orthorhombic YTeI [Pmmn], gap: HSE06, wavelength: 589, thickness: 500 / r2SCAN meta-GGA / calculated Kane energy of the transition across the least direct gap: 0.00 eV
tetragonal RhCrTeO6 [P4_2nm] / r2SCAN+U / density: 6.54 g/cm³ / energy above competing phases: -1 meV/atom
rhombohedral KLaS2 (potassium lanthanum sulfide) [R-3m] / DFT (PBEsol) / formation energy: -1.92 eV per atom
cubic ordered Mo0.75W0.25 [Fm-3m] / DFT (PBEsol) / density: 12.68 g/cm³ / mean distance to the nearest neighbour: 2.717 Å / lattice constant a: 6.276 Å / mean distance from Mo to its 8 nearest neighbours: 2.717 Å / mean distance from W to its 8 nearest neighbours: 2.717 Å
trigonal InLu2N3 [P-3m1] / PET-MAD-S 1.6 (machine-learned potential) / formation energy: -1.41 eV per atom
hexagonal BeMg3 [P6_3/mmc] / r2SCAN+D4 / density of states within about 0.4 eV of the Fermi level: 0.290 states/eV per atom
cubic WRbN2 [Fd-3m] / r2SCAN meta-GGA / formation energy: -0.55 eV per atom
tetragonal VOBrF [P4mm] / r2SCAN+U / density: 3.57 g/cm³ / energy above competing phases: 29 meV/atom
Ba2ZnTeO6 [Fm-3m] / r2SCAN meta-GGA / density: 6.92 g/cm³ / energy above competing phases: -48 meV/atom / cohesive energy: 4.69 eV/atom
monoclinic CdF2·2H2O [C2/m] / HSE06 hybrid DFT / calculated least direct gap: 6.07 eV
tetragonal BiKCs2Br6 [I4/m], gap: HSE06, wavelength: 805, thickness: 500 / PBE with spin-orbit coupling, by independent particles and with the shift to HSE06's gap, where absorption reaches 1 per μm / photon energy at which absorption reaches 1 per μm with spin-orbit coupling: 3.50 eV
orthorhombic Nb2LiSe4 [Pmma] / r2SCAN+D4 / density: 5.97 g/cm³ / energy above competing phases: -5 meV/atom / states at Fermi level: 0.35 per eV per atom
LuBi2O4Br [P4/mmm] / DFT (PBEsol) / shear modulus (Hill average): 43.42 GPa / Young's modulus (Hill average): 109.7 GPa / elastic constant C11: 174.7 GPa / elastic constant C12: 97.35 GPa / elastic constant C13: 35.04 GPa
Cr2VMoO8 [Immm] / r2SCAN+U (remark: the magnetic order is undecided) / net magnetic moment: 0.58 μB per atom
Li3Zn2OsO6 [C2/m] / r2SCAN meta-GGA / density: 6.44 g/cm³ / cohesive energy: 4.44 eV/atom
Li5TiN3 [Imm2] / r2SCAN+D4 / density: 2.47 g/cm³ / energy above competing phases: -104 meV/atom [measured: Li5TiN3 (cubic, Ia-3): density = 2.3 g/cm³]